Computed values

Calculations on Li6AlTa24Se49 (space group Cm) with r²SCAN+D4 yield a cell volume V (160 atoms) of 3517 Å³.

With r2SCAN meta-GGA, we obtain for RhIr$_5$Al$_6$ (space group No. 123) a cell volume V of 160.6 Å³ and a number of atoms in the cell of 12.

Calculations on TiV5 (space group P-3m1) with r2SCAN meta-GGA yield a cell volume V (6 atoms) of 83.07 Å³.

Calculations on Sn$_4$S$_7$Se (space group No. 156) with PBE+D3(BJ) yield a cell volume V of 274.7 Å³, a number of formula units Z of 1 and a volume per atom of 22.89 Å³.

With r2SCAN meta-GGA, we obtain for NaCaLaTe$_3$ (space group No. 44) a cell volume V of 407.4 Å³, a number of atoms in the cell of 12 and a volume per atom of 33.95 Å³.

Calculations on Ti$_4$Mo$_3$ (space group No. 166) with DFT (PBEsol) yield a cell volume V (hexagonal axes) of 327.2 Å³ and a number of formula units Z of 3.

Calculations on NaFeAs$_2$O$_7$ (space group No. 5) with r²SCAN+U yield a cell volume V (22 atoms) of 270.2 Å³.

Calculations on CaGeTe$_2$O$_8$ (space group No. 166) with MACE-MPA-0 (machine-learned potential) yield a cell volume V (hexagonal axes) of 545.2 Å³ and a number of formula units Z of 3.

Calculations on Sc$_4$CSeS (space group No. 74) with r2SCAN meta-GGA yield a cell volume V (28 atoms) of 549.9 Å³.

Calculations on Si$_4$C$_3$Ge (space group No. 121) with PET-OMat-S (machine-learned potential) yield a cell volume V of 204.1 Å³ and a number of atoms in the cell of 16.

With r2SCAN meta-GGA, we obtain for AgZnIn4 (space group I422) a cell volume V (12 atoms) of 265.6 Å³.

Calculations on La$_2$OSe$_2$ (space group No. 63) with DFT (PBEsol) yield a cell volume V of 478.4 Å³, a number of atoms in the cell of 20 and a volume per atom of 23.92 Å³.

Calculations on Ti$_2$TaVMn (space group No. 42) with DFT (PBEsol) yield a cell volume V of 290.0 Å³ and a number of atoms in the cell of 20.

With r2SCAN meta-GGA, we obtain for iron oxychloride (space group No. 59) a cell volume V of 101.0 Å³ and a number of atoms in the cell of 6.

Calculations on GeSiC (space group No. 156) with DFT-LDA yield a cell volume V (Z = 2) of 91.60 Å³ and a volume per atom of 15.27 Å³.

Calculations on Be$_3$ZnSe$_4$ (space group No. 156) with WC yield a cell volume V (8 atoms) of 146.0 Å³.

With DFT (PBE), we obtain for ZnGeTe$_2$ (space group No. 166) a cell volume V (hexagonal axes, 12 atoms) of 305.6 Å³ and a volume per atom of 25.47 Å³.

Calculations on Ba$_2$YO$_4$ (space group No. 139) with vdW-DF2 yield a cell volume V (Z = 2) of 276.2 Å³ and a volume per atom of 19.73 Å³.

With DFT (PBEsol), we obtain for CrCo$_6$Sn (space group No. 123) (remark: doubtful) a cell volume V of 90.46 Å³, a number of atoms in the cell of 8 and a volume per atom of 11.31 Å³.

With r2SCAN meta-GGA, we obtain for Mn2Co3Zn (space group P-3m1) a cell volume V (Z = 2) of 142.1 Å³ and a volume per atom of 11.84 Å³.

Calculations on Ti$_2$O$_3$(SO$_4$) (space group No. 5) with r²SCAN+rVV10 yield a cell volume V of 436.0 Å³ and a number of formula units Z of 4.

Calculations on Tc$_2$Rh$_3$ (space group No. 166) with r2SCAN meta-GGA yield a cell volume V (hexagonal axes) of 208.7 Å³ and a number of atoms in the cell of 15.

With PET-OMat-S (machine-learned potential), we obtain for Hf$_3$Mn$_3$GaSb$_2$ (space group No. 189) a cell volume V (Z = 1) of 171.9 Å³.

With OFR2, we obtain for cobalt monosilicide (space group No. 62) a cell volume V of 90.51 Å³ and a number of atoms in the cell of 8.

Calculations on AuSn4 (space group Ccce) with PET-MAD-S 1.6 (machine-learned potential) yield a cell volume V of 511.6 Å³ and a number of formula units Z of 4.

With DFT (PBEsol), we obtain for RbAgC$_2$ (space group No. 123) a cell volume V (Z = 1) of 104.6 Å³.

With DFT (PBEsol), we obtain for palladium monogermanide (space group No. 194) a cell volume V (Z = 2) of 66.23 Å³.

With DFT (PBE), we obtain for TiN (space group P63/mmc) a cell volume V (4 atoms) of 38.42 Å³.

With DFT (PBEsol), we obtain for Cs$_6$P$_2$Se$_5$S (space group No. 8) a cell volume V of 995.2 Å³ and a number of formula units Z of 2.

Calculations on Rb2MnHgF6 (space group Fm-3m) with DFT (PBEsol) yield a cell volume V of 669.6 Å³, a number of formula units Z of 4 and a volume per atom of 16.74 Å³.

With r2SCAN meta-GGA, we obtain for Nb11N14 (space group R3) a cell volume V (hexagonal axes) of 1718 Å³ and a number of atoms in the cell of 150.

With GAM, we obtain for PtNi (space group No. 166) a cell volume V (hexagonal axes) of 82.50 Å³ and a number of formula units Z of 3.